{"compound": "Y3IrC4", "space_group": "Immm", "method": "r²SCAN", "formation energy per atom [eV atom⁻¹]": -0.46}
{"compound": "Nb2Zr2C3", "space_group": "R3m", "method": "PET-OMAD-S (machine-learned potential)", "formation energy per atom [eV atom⁻¹]": -0.71}